| Formula | Space group | Method | Result |
|---|---|---|---|
| ReO3-type scandium(III) fluoride | - | GGA-PBEsol | cell volume 64.75 Å³; number of atoms in the cell 4 |
| Mn2RhTi2S8 | C2/m | r²SCAN | cell volume V 472.9 Å³; number of formula units Z 2 |
| InBP₂ | #115 | PET-OMAD-S (machine-learned potential) | unit cell volume 140.3 Å³; number of formula units Z 2 |
| indium gallium sulfide InGaS₂ | #156 | HSE06+D3(BJ) | cell volume V 183.7 Å³; number of atoms in the cell 8 |
| GeZrO₃ | #160 | r²SCAN | unit cell volume (hexagonal axes, 15 atoms) 215.5 Å³; volume per atom 14.36 Å³ |
| Cu6GaPb | Pmm2 | PET-OMat-S (machine-learned potential) | unit cell volume 113.6 Å³; number of formula units Z 1 |
| YIn2GaS6 | C2/c | r²SCAN+rVV10 | cell volume 974.8 Å³; number of atoms in the cell 40; volume per atom 24.37 Å³ |
| InAsTe₃ | #160 | optB86b-vdW | cell volume V (hexagonal axes) 440.2 Å³; number of formula units Z 3; volume per atom 29.35 Å³ |
| lanthanum niobium oxide La₈Nb₇O₂₂ | #37 | r²SCAN | cell volume 1977 Å³; number of formula units Z 4 |
| LiMgScIrO₆ | #146 | r²SCAN | unit cell volume (hexagonal axes) 318.6 Å³; number of atoms in the cell 30 |
| Hg2SSe | Pmc21 | GGA-PBEsol | unit cell volume 217.3 Å³; number of atoms in the cell 8 |
| magnesium hafnium nitride MgHfN₂ | #43 | r²SCAN | unit cell volume (Z = 8) 446.7 Å³ |
| Ta₂W₃Ti₂ intermetallic | #166 | DFT-LDA | unit cell volume (hexagonal axes, Z = 3) 331.9 Å³ |
| Ag2Sb | R-3m | PET-OMAD-S (machine-learned potential) | unit cell volume (hexagonal axes, 9 atoms) 180.0 Å³ |
| tungsten tantalum sulfide WTaS₄ | #187 | PBE+D3(BJ) | unit cell volume (6 atoms) 108.6 Å³ |
| silver cadmium indium selenide AgCdInSe₃ | #8 | r²SCAN | unit cell volume (Z = 2) 340.3 Å³; volume per atom 28.36 Å³ |
| Au2In2Se3S | C2 | r²SCAN+rVV10 | unit cell volume (16 atoms) 414.1 Å³ |
| Cu3Ga | I4/mmm | r²SCAN | unit cell volume (Z = 2) 97.12 Å³ |
| CdSbTe2Cl | C2/m | MACE-MPA-0 (machine-learned potential) | cell volume V (Z = 4) 682.8 Å³ |
| Mg2Zn3S3Te2 | R3m | PET-OMat-S (machine-learned potential) | volume of the conventional unit cell (hexagonal axes) 753.1 Å³; number of formula units Z 3 |
| LaCoIr₂Al₄ intermetallic | #166 | r²SCAN | unit cell volume (hexagonal axes, Z = 3) 405.8 Å³ |
| SnGeO4 | Pmmm | MACE-MPA-0 (machine-learned potential) | volume of the conventional unit cell 134.8 Å³; number of formula units Z 2 |
| tin silicide Sn₂Si₃ | #160 | PET-OMat-S (machine-learned potential) | unit-cell volume (hexagonal axes, 30 atoms) 789.6 Å³ |
| MgYAlPb₂ intermetallic | #156 | HSE03 | cell volume 136.3 Å³; number of atoms in the cell 5 |
| indium bismuth vanadium oxide InBiV₂O₈ | #119 | r²SCAN | conventional cell volume 317.8 Å³; number of formula units Z 2 |
| arsenic (As) | #199 | r²SCAN+rVV10 | conventional cell volume (8 atoms) 187.9 Å³ |
| GeSi2O2 | C2 | r²SCAN | unit-cell volume (140 atoms) 2386 Å³; volume per atom 17.04 Å³ |
| SrP2O4F4 | P4/nbm | r²SCAN+rVV10 | unit cell volume 311.3 Å³; number of atoms in the cell 22; volume per atom 14.15 Å³ |
| MoNi6Zn | P4/mmm | r²SCAN | conventional cell volume 90.15 Å³; number of atoms in the cell 8 |
| gallium monophosphide (GaP) | #194 | GFN1-xTB (tight binding) | unit cell volume (Z = 2) 75.59 Å³ |
| hafnium tantalum titanium oxide HfTa₂TiO₈ | #35 | optB88-vdW+U | cell volume V 290.3 Å³; number of atoms in the cell 24 |
| rubidium sodium magnesium selenide RbNaMgSe₂ | #119 | PET-OMat-S (machine-learned potential) | unit cell volume (Z = 2) 300.4 Å³ |